| Crystal | Symmetry | System | Method | Remark | Result |
|---|---|---|---|---|---|
| tetragonal MgF2(110) covered by cubic V3Sb(100) | - | - | r²SCAN+rVV10 | this method failed a lab check: work of separation | work of separation 0.60 J/m² |
| HgCr2Se4 | #227 | - | r2SCAN | - | formation energy -0.70 eV/atom |
| Rb2Zn3S4 | #72 | negative charge carriers (e⁻) | r²SCAN + spin-orbit coupling | - | Seebeck coefficient at 900 K (doping 1e+18 per cm³) -473 μV/K; Seebeck coefficient at 900 K (doping 1e+19 per cm³) -278 μV/K; Seebeck coefficient at 900 K (doping 1e+20 per cm³) -114 μV/K |
| Ba2YScS5 | #36 | negative charge carriers (e⁻) | r²SCAN + spin-orbit coupling | - | Seebeck coefficient at 600 K (doping 1e+18 per cm³) -524 μV/K; Seebeck coefficient at 600 K (doping 1e+19 per cm³) -328 μV/K; Seebeck coefficient at 600 K (doping 1e+20 per cm³) -151 μV/K |
| rhombohedral AgInO2(01-12) covered by cubic GaAs(110) | - | - | r²SCAN+rVV10 | - | work of separation 0.841 J/m²; shortest distance across 1.90 Å; interface dipole 0.442 eV |
| CsSn2Br5 | #140 | - | r²SCAN + spin-orbit coupling | - | valence spin splitting 0.00 meV; valence spin splitting coefficient α 0.00 eV Å; conduction spin splitting 0.00 meV; conduction spin splitting coefficient α 0.00 eV Å |
| Ni3Rh2 | #71 | - | r2SCAN | - | formation energy 0.02 eV/atom |
| Na2LiIBr6 | #1 | - | HSE06 | - | computed least direct gap 2.43 eV; computed band gap with spin-orbit coupling 2.26 eV; computed least direct gap with spin-orbit coupling 2.30 eV |
| Sr2CaMoO6 | #225 | - | r2SCAN | - | energy above hull 68 meV/atom; cohesive energy 5.70 eV/atom; density 4.82 g/cm³ |
| MgZnTeSe | #156 | temperature: 900, bands: hse06, carriers: electrons, doping: 19 | r²SCAN's bands fitted to HSE06's (with spin-orbit coupling) | - | band gap of the bands used, in HSE06 with spin-orbit coupling 2.25 eV |
| Hf5MoFe4 | P4/mmm | - | r2SCAN | - | states at the Fermi level per eV per atom of its element (Hf 5d) 0.29; states at the Fermi level per eV per atom of its element (Mo 4d) 1.46; states at the Fermi level per eV per atom of its element (Fe 3d) 0.57 |
| Pb2GeCl6 | #166 | - | r²SCAN+rVV10 | without LO-TO splitting | highest zone-center phonon 216 cm-1 |
| CoZn3 | #139 | - | r²SCAN + spin-orbit coupling | - | spin magnetisation 0.24 T |
| Sr3AlN3 | #176 | - | Boltzmann equation in the hybrid HSE06 | - | share of the lattice thermal conductivity that is tunnelling between modes at 300 K by the Boltzmann equation in HSE06 4.77 %; ratio of the best direction's lattice thermal conductivity to the worst's at 300 K by the Boltzmann equation in HSE06 1.69; lattice thermal conductivity in its worst direction at 300 K by the Boltzmann equation in HSE06 3.89 W/(m K); mean width of the phonons, as a share of their frequency, at 300 K by the Boltzmann equation in HSE06 2.12 %; mean lattice thermal conductivity in HSE06 at 300 K 4.8 W/(m K) |
| ScSeO | #2 | - | r2SCAN | - | Poisson's ratio (Hill average) 0.152; transverse speed of sound in a polycrystal 2.744 km/s; elastic Debye temperature 346.3 K |
| Fm-3m Au(111) on Pnma GdAlO3(110) | - | - | r²SCAN+rVV10 with HSE06 band edges | this method failed a lab check: a barrier's change between two metals on one substrate; 4f levels left out | electron barrier 3.39 eV; hole barrier 3.44 eV |
| BaLaRuIn2 | #123 | - | r2SCAN | - | permittivity at 633 nm (ε1) 7.4; permittivity at 633 nm (ε2) 13 |
| MgTi2O4 | #88 | Mg 2p3/2 XPS peak | r²SCAN+U | - | binding energy from the valence band top 51.84 eV |
| Sc2ZrRu | #44 | - | r2SCAN | - | field gradient Vzz (Zr) 7.98 ×10²¹ V/m²; field gradient's asymmetry (Zr) 0.11; quadrupole coupling size (Zr) 34.0 MHz; highest NQR line (Zr) 10.2 MHz; field gradient Vzz (Ru) -11.5 ×10²¹ V/m²; field gradient's asymmetry (Ru) 0.72 |
| Hf2Fe | #227 | - | r2SCAN | - | mean Bader charge (Hf) 0.81 e; mean Bader charge (Fe) -1.61 e |
| LiIn4AlSe8 | #111 | - | r²SCAN+rVV10 | - | bulk modulus 32 GPa |
| Nb2AsP | #44 | - | r2SCAN | - | resistivity times mean free path along worst axis 222 ×10⁻¹⁶ Ω m² |
| RhSi4O8N2Br | #11 | - | r²SCAN+rVV10 | - | magnetic moment 0.00 μB/atom |
| tetragonal CdSnAs2(110)/tetragonal AlInAs2(100) [zincblende (110)] stack | - | - | r²SCAN+rVV10 with HSE06 band edges | not checked against measurements | valence offset (film less substrate) 0.27 eV; conduction offset (film less substrate) -0.94 eV |
| Zn2CuAl3 | #164 | - | r2SCAN | - | volume 14.6 Å³/atom |
| K0.5Ag0.5SbO3/CaSnO3 heterostructure, pseudomorphic on SrTiO3(001) | - | - | a dielectric-dependent hybrid + spin-orbit coupling | this method failed a lab check: barrier for electrons | electron barrier from the first layer into the second 2.817 eV |
| MnPt5Sb | #123 | - | r2SCAN | - | site moments (Mn) 4.16 μB |
| Zr3As4 | I-43d | - | PBEsol | - | density of states within about 0.4 eV of the Fermi level 0.263 states/eV per atom |
| Cs2ZrF6 | #164 | F_i center | r²SCAN with HSE06 band edges | - | zero phonon line (electron capture at charge 0) 5.03 eV; relaxation energy (electron capture at charge 0) 2.38 eV; mean phonon energy (electron capture at charge 0) 60 meV; lower bound on the Huang Rhys factor (electron capture at charge 0) 39.8; classical barrier to nonradiative capture (electron capture at charge 0) 0.73 eV; emission peak if radiative (electron capture at charge 0) 2.64 eV |
| La2Pt4AuAl3 | #115 | - | r2SCAN | - | resistivity times mean free path along worst axis 29.9 ×10⁻¹⁶ Ω m² |
| NaRhS2 | #164 | - | LDA | without LO-TO splitting | highest zone-center phonon 338 cm-1 |
| NbV3C4 | #221 | - | PBEsol | - | lowest optical phonon at the zone centre (negative if imaginary) 214.5 cm⁻¹ |